First-principles data

We ran DFT (r2SCAN) on Li7Mg2 (space group P-3m1) (spin-orbit: if heavy) and found that its phonon-limited resistivity at 300 K along the most conductive direction (r2SCAN, with any spin-orbit correction) is 13.10 micro-ohm cm, its resistivity along the most resistive direction divided by that along the least resistive (r²SCAN, any spin-orbit correction included) is 1.09, its r2SCAN Ziman electron-phonon resistivity at 77 K, SOC-corrected where applicable is 2.06 micro-ohm cm, its temperature coefficient of the phonon-limited resistivity at 300 K (r2SCAN, with any spin-orbit correction) is 0.370 % per K, its electron Drude lifetime τ_D at T = 300 K from r2SCAN, with spin–orbit correction if any is 9.2 fs and its plasma energy ħω_p calculated with r2SCAN, including any SOC shift is 6.29 eV. We ran DFT (r2SCAN) on Sc2GeSiO2 (space group P-4m2) (spin-orbit: if heavy) and found that its phonon-limited resistivity at 300 K along the most conductive direction (r2SCAN, with any spin-orbit correction) is 8.80 micro-ohm cm, its resistivity along the most resistive direction divided by that along the least resistive (r²SCAN, any spin-orbit correction included) is 68.86, its electron-phonon resistivity at 77 K in the Ziman approximation is 1.57 micro-ohm cm, its temperature coefficient of the phonon-limited resistivity at 300 K (r2SCAN, with any spin-orbit correction) is 0.382 % per K, its electron Drude lifetime τ_D at T = 300 K from r2SCAN, with spin–orbit correction if any is 9.5 fs and its plasma energy ħω_p calculated with r2SCAN, including any SOC shift is 6.26 eV. When ScBeSi (space group No. 194) (spin-orbit: if heavy) is calculated with DFT (r2SCAN), the phonon-limited resistivity at 300 K along the most conductive direction (r2SCAN, with any spin-orbit correction) is 13.08 micro-ohm cm, the resistivity along the most resistive direction divided by that along the least resistive (r²SCAN, any spin-orbit correction included) is 1.36, the r2SCAN Ziman electron-phonon resistivity at 77 K, SOC-corrected where applicable is 0.92 micro-ohm cm, the temperature coefficient of the phonon-limited resistivity at 300 K (r2SCAN, with any spin-orbit correction) is 0.432 % per K, the electron Drude lifetime τ_D at T = 300 K from r2SCAN, with spin–orbit correction if any is 15.1 fs and the plasma energy ħω_p calculated with r2SCAN, including any SOC shift is 4.75 eV. When Sr2YO3 (space group No. 71) is calculated with DFT (r2SCAN), the phonon-limited resistivity at 300 K along the most conductive direction (r2SCAN, with any spin-orbit correction) is 25.76 micro-ohm cm.